Within DFT (r2SCAN), Cr4Rh5Ir4 (space group I4/m, no. 87) is found to have a volume per atom of 14 Å3/atom.
The (100) surface plane of NbVP (space group Pnma, no. 62) (top layer P, then V) was studied in DFT (r2SCAN), where its directionally averaged tensile surface stress equals 3.1 N/m.